{"formula": "ordered ZnSn0.5Ge0.5As2", "sg": "I-4", "case": "conduction-band electrons", "xc": "HSE06+SOC", "300 K Seebeck coefficient when doped to 1e+18 carriers per cubic centimeter [μV K⁻¹]": -142, "300 K Seebeck coefficient when doped to 1e+19 carriers per cubic centimeter [μV K⁻¹]": -45, "300 K Seebeck coefficient when doped to 1e+20 carriers per cubic centimeter [μV K⁻¹]": -61}
{"formula": "BeZnSi2P4", "sg": "I-4", "case": "p-type conduction", "xc": "HSE06+SOC", "300 K Seebeck coefficient when doped to 1e+18 carriers per cubic centimeter [μV K⁻¹]": 547, "300 K Seebeck coefficient when doped to 1e+19 carriers per cubic centimeter [μV K⁻¹]": 352, "300 K Seebeck coefficient when doped to 1e+20 carriers per cubic centimeter [μV K⁻¹]": 176, "300 K Seebeck coefficient when doped to 1e+21 carriers per cubic centimeter [μV K⁻¹]": 53}
{"formula": "AgAlP2Se6", "sg": "C2", "case": "p-type conduction", "xc": "HSE06+SOC", "300 K Seebeck coefficient when doped to 1e+18 carriers per cubic centimeter [μV K⁻¹]": 448, "300 K Seebeck coefficient when doped to 1e+19 carriers per cubic centimeter [μV K⁻¹]": 255, "300 K Seebeck coefficient when doped to 1e+20 carriers per cubic centimeter [μV K⁻¹]": 110, "300 K Seebeck coefficient when doped to 1e+21 carriers per cubic centimeter [μV K⁻¹]": 80}
{"formula": "SrInAlTe4", "sg": "P4/nbm", "case": "p-type conduction", "xc": "HSE06+SOC", "300 K Seebeck coefficient when doped to 1e+18 carriers per cubic centimeter [μV K⁻¹]": 544, "300 K Seebeck coefficient when doped to 1e+19 carriers per cubic centimeter [μV K⁻¹]": 347, "300 K Seebeck coefficient when doped to 1e+20 carriers per cubic centimeter [μV K⁻¹]": 161, "300 K Seebeck coefficient when doped to 1e+21 carriers per cubic centimeter [μV K⁻¹]": 43}
{"formula": "Ta2PdSe6", "sg": "C2/m", "case": "electrons", "xc": "r²SCAN+SOC", "remark": "The undoped crystal's own electrons and holes change the coefficient by 10 μV/K or more up to 10²¹ per cm³ at 300 K, up to 10²¹ at 600 K and up to 10²¹ at 900 K, and the second set's often at heavier doping and lower temperature too. Those values hang on the overlap, and on giving electrons and holes the same relaxation time. r2SCAN can close a real gap", "300 K Seebeck coefficient when doped to 1e+18 carriers per cubic centimeter [μV K⁻¹]": -15, "300 K Seebeck coefficient when doped to 1e+19 carriers per cubic centimeter [μV K⁻¹]": -15, "300 K Seebeck coefficient when doped to 1e+20 carriers per cubic centimeter [μV K⁻¹]": -15, "300 K Seebeck coefficient when doped to 1e+21 carriers per cubic centimeter [μV K⁻¹]": -7}
{"formula": "TbN", "sg": "Fm-3m", "case": "holes", "xc": "r²SCAN+SOC", "remark": "The undoped crystal's own electrons and holes change the coefficient by 10 μV/K or more up to 10¹⁹ per cm³ at 600 K and up to 10²⁰ at 900 K, and the second set's often at heavier doping and lower temperature too. Those values, of which some even have their sign reversed, hang on the gap, and on giving electrons and holes the same relaxation time. r2SCAN usually makes a gap too narrow. In the DFT code and without spin-orbit coupling, HSE06 gives these bands a gap of 0.79 eV", "300 K Seebeck coefficient when doped to 1e+18 carriers per cubic centimeter [μV K⁻¹]": 466, "300 K Seebeck coefficient when doped to 1e+19 carriers per cubic centimeter [μV K⁻¹]": 278, "300 K Seebeck coefficient when doped to 1e+20 carriers per cubic centimeter [μV K⁻¹]": 122, "300 K Seebeck coefficient when doped to 1e+21 carriers per cubic centimeter [μV K⁻¹]": 61}
{"formula": "BeZnSn2As4", "sg": "I-42m", "case": "electrons", "xc": "HSE06+SOC", "300 K Seebeck coefficient when doped to 1e+18 carriers per cubic centimeter [μV K⁻¹]": -309, "300 K Seebeck coefficient when doped to 1e+19 carriers per cubic centimeter [μV K⁻¹]": -135, "300 K Seebeck coefficient when doped to 1e+20 carriers per cubic centimeter [μV K⁻¹]": -47}
{"formula": "KReO4 (potassium perrhenate)", "sg": "I41/a", "case": "p-type conduction", "xc": "HSE06+SOC", "remark": "The holes are so heavy that they may hop rather than move in bands, which the calculation assumes", "300 K Seebeck coefficient when doped to 1e+18 carriers per cubic centimeter [μV K⁻¹]": 780, "300 K Seebeck coefficient when doped to 1e+19 carriers per cubic centimeter [μV K⁻¹]": 582, "300 K Seebeck coefficient when doped to 1e+20 carriers per cubic centimeter [μV K⁻¹]": 386, "300 K Seebeck coefficient when doped to 1e+21 carriers per cubic centimeter [μV K⁻¹]": 206}
{"formula": "CaSn2O5", "sg": "Cmcm", "case": "p-type conduction", "xc": "r²SCAN+SOC", "300 K Seebeck coefficient when doped to 1e+18 carriers per cubic centimeter [μV K⁻¹]": 743, "300 K Seebeck coefficient when doped to 1e+19 carriers per cubic centimeter [μV K⁻¹]": 544, "300 K Seebeck coefficient when doped to 1e+20 carriers per cubic centimeter [μV K⁻¹]": 347, "300 K Seebeck coefficient when doped to 1e+21 carriers per cubic centimeter [μV K⁻¹]": 155}
{"formula": "TaO2 (tantalum dioxide)", "sg": "I41/a", "case": "p-type conduction", "xc": "HSE06+SOC", "remark": "The holes are so heavy that they may hop rather than move in bands, which the calculation assumes", "300 K Seebeck coefficient when doped to 1e+18 carriers per cubic centimeter [μV K⁻¹]": 671, "300 K Seebeck coefficient when doped to 1e+19 carriers per cubic centimeter [μV K⁻¹]": 473, "300 K Seebeck coefficient when doped to 1e+20 carriers per cubic centimeter [μV K⁻¹]": 277, "300 K Seebeck coefficient when doped to 1e+21 carriers per cubic centimeter [μV K⁻¹]": 114}
{"formula": "Te2Se", "sg": "P63mc", "case": "electrons", "xc": "r²SCAN+SOC", "remark": "The undoped crystal's own electrons and holes change the coefficient by 10 μV/K or more up to 10¹⁹ per cm³ at 600 K and up to 10²⁰ at 900 K, and the second set's often at heavier doping and lower temperature too. Those values hang on the gap, and on giving electrons and holes the same relaxation time. r2SCAN usually makes a gap too narrow. HSE06 gives these bands a gap of 0.41 eV", "300 K Seebeck coefficient when doped to 1e+18 carriers per cubic centimeter [μV K⁻¹]": -301, "300 K Seebeck coefficient when doped to 1e+19 carriers per cubic centimeter [μV K⁻¹]": -132, "300 K Seebeck coefficient when doped to 1e+20 carriers per cubic centimeter [μV K⁻¹]": -85, "300 K Seebeck coefficient when doped to 1e+21 carriers per cubic centimeter [μV K⁻¹]": -26}
{"formula": "In2Sn2O7", "sg": "Fd-3m", "case": "conduction-band electrons", "xc": "HSE06+SOC", "300 K Seebeck coefficient when doped to 1e+18 carriers per cubic centimeter [μV K⁻¹]": -291, "300 K Seebeck coefficient when doped to 1e+19 carriers per cubic centimeter [μV K⁻¹]": -119, "300 K Seebeck coefficient when doped to 1e+20 carriers per cubic centimeter [μV K⁻¹]": -31}
{"formula": "Ba2BiScO5", "sg": "Cmc21", "case": "p-type conduction", "xc": "r²SCAN+SOC", "remark": "The holes are so heavy that they may hop rather than move in bands, which the calculation assumes", "300 K Seebeck coefficient when doped to 1e+18 carriers per cubic centimeter [μV K⁻¹]": 776, "300 K Seebeck coefficient when doped to 1e+19 carriers per cubic centimeter [μV K⁻¹]": 577, "300 K Seebeck coefficient when doped to 1e+20 carriers per cubic centimeter [μV K⁻¹]": 380, "300 K Seebeck coefficient when doped to 1e+21 carriers per cubic centimeter [μV K⁻¹]": 188}
{"formula": "Pr2O2S", "sg": "P-3m1", "case": "holes", "xc": "r²SCAN+SOC", "300 K Seebeck coefficient when doped to 1e+18 carriers per cubic centimeter [μV K⁻¹]": 565, "300 K Seebeck coefficient when doped to 1e+19 carriers per cubic centimeter [μV K⁻¹]": 369, "300 K Seebeck coefficient when doped to 1e+20 carriers per cubic centimeter [μV K⁻¹]": 193, "300 K Seebeck coefficient when doped to 1e+21 carriers per cubic centimeter [μV K⁻¹]": 72}
{"formula": "BaSr2(AsO4)2", "sg": "R-3m", "case": "p-type conduction", "xc": "HSE06+SOC", "remark": "The holes are so heavy that they may hop rather than move in bands, which the calculation assumes", "300 K Seebeck coefficient when doped to 1e+18 carriers per cubic centimeter [μV K⁻¹]": 771, "300 K Seebeck coefficient when doped to 1e+19 carriers per cubic centimeter [μV K⁻¹]": 573, "300 K Seebeck coefficient when doped to 1e+20 carriers per cubic centimeter [μV K⁻¹]": 377, "300 K Seebeck coefficient when doped to 1e+21 carriers per cubic centimeter [μV K⁻¹]": 197}
{"formula": "CaO2 (calcium peroxide)", "sg": "C2/c", "case": "conduction-band electrons", "xc": "r²SCAN+SOC", "300 K Seebeck coefficient when doped to 1e+18 carriers per cubic centimeter [μV K⁻¹]": -660, "300 K Seebeck coefficient when doped to 1e+19 carriers per cubic centimeter [μV K⁻¹]": -462, "300 K Seebeck coefficient when doped to 1e+20 carriers per cubic centimeter [μV K⁻¹]": -268, "300 K Seebeck coefficient when doped to 1e+21 carriers per cubic centimeter [μV K⁻¹]": -97}
{"formula": "BaWTeO5F2", "sg": "P21/c", "case": "conduction-band electrons", "xc": "r²SCAN+SOC", "remark": "The electrons are so heavy that they may hop rather than move in bands, which the calculation assumes", "300 K Seebeck coefficient when doped to 1e+18 carriers per cubic centimeter [μV K⁻¹]": -682, "300 K Seebeck coefficient when doped to 1e+19 carriers per cubic centimeter [μV K⁻¹]": -484, "300 K Seebeck coefficient when doped to 1e+20 carriers per cubic centimeter [μV K⁻¹]": -285, "300 K Seebeck coefficient when doped to 1e+21 carriers per cubic centimeter [μV K⁻¹]": -78}
{"formula": "Na2PdH4", "sg": "I4/mmm", "case": "electrons", "xc": "HSE06+SOC", "300 K Seebeck coefficient when doped to 1e+18 carriers per cubic centimeter [μV K⁻¹]": -474, "300 K Seebeck coefficient when doped to 1e+19 carriers per cubic centimeter [μV K⁻¹]": -284, "300 K Seebeck coefficient when doped to 1e+20 carriers per cubic centimeter [μV K⁻¹]": -122, "300 K Seebeck coefficient when doped to 1e+21 carriers per cubic centimeter [μV K⁻¹]": -31}
{"formula": "Dy2O2(CN2)", "sg": "P-3m1", "case": "electrons", "xc": "r²SCAN+SOC", "300 K Seebeck coefficient when doped to 1e+18 carriers per cubic centimeter [μV K⁻¹]": -458, "300 K Seebeck coefficient when doped to 1e+19 carriers per cubic centimeter [μV K⁻¹]": -264, "300 K Seebeck coefficient when doped to 1e+20 carriers per cubic centimeter [μV K⁻¹]": -102, "300 K Seebeck coefficient when doped to 1e+21 carriers per cubic centimeter [μV K⁻¹]": -53}
{"formula": "β-lithium aluminide", "case": "conduction-band electrons", "xc": "r²SCAN+SOC", "remark": "The undoped crystal's own electrons and holes change the coefficient by 10 μV/K or more up to 10²¹ per cm³ at 300 K, up to 10²¹ at 600 K and up to 10²¹ at 900 K, and the second set's often at heavier doping and lower temperature too. Those values hang on the overlap, and on giving electrons and holes the same relaxation time. r2SCAN can close a real gap. HSE06 gives these bands no gap", "300 K Seebeck coefficient when doped to 1e+18 carriers per cubic centimeter [μV K⁻¹]": -17, "300 K Seebeck coefficient when doped to 1e+19 carriers per cubic centimeter [μV K⁻¹]": -17, "300 K Seebeck coefficient when doped to 1e+20 carriers per cubic centimeter [μV K⁻¹]": -18, "300 K Seebeck coefficient when doped to 1e+21 carriers per cubic centimeter [μV K⁻¹]": -24}
{"formula": "MgS", "sg": "F-43m", "case": "holes", "xc": "r²SCAN+SOC", "300 K Seebeck coefficient when doped to 1e+18 carriers per cubic centimeter [μV K⁻¹]": 700, "300 K Seebeck coefficient when doped to 1e+19 carriers per cubic centimeter [μV K⁻¹]": 502, "300 K Seebeck coefficient when doped to 1e+20 carriers per cubic centimeter [μV K⁻¹]": 308, "300 K Seebeck coefficient when doped to 1e+21 carriers per cubic centimeter [μV K⁻¹]": 141}
{"formula": "Sr4AsNTe", "sg": "Cmcm", "case": "conduction-band electrons", "xc": "r²SCAN+SOC", "remark": "The undoped crystal's own electrons and holes change the coefficient by 10 μV/K or more up to 10¹⁸ per cm³ at 900 K, and the second set's often at heavier doping and lower temperature too. Those values hang on the gap, and on giving electrons and holes the same relaxation time. r2SCAN usually makes a gap too narrow. HSE06 gives these bands a gap of 1.13 eV", "300 K Seebeck coefficient when doped to 1e+18 carriers per cubic centimeter [μV K⁻¹]": -370, "300 K Seebeck coefficient when doped to 1e+19 carriers per cubic centimeter [μV K⁻¹]": -183, "300 K Seebeck coefficient when doped to 1e+20 carriers per cubic centimeter [μV K⁻¹]": -55}
{"formula": "rock-salt CaO", "sg": "Fm-3m", "case": "holes", "xc": "r²SCAN+SOC", "300 K Seebeck coefficient when doped to 1e+18 carriers per cubic centimeter [μV K⁻¹]": 645, "300 K Seebeck coefficient when doped to 1e+19 carriers per cubic centimeter [μV K⁻¹]": 448, "300 K Seebeck coefficient when doped to 1e+20 carriers per cubic centimeter [μV K⁻¹]": 259, "300 K Seebeck coefficient when doped to 1e+21 carriers per cubic centimeter [μV K⁻¹]": 103}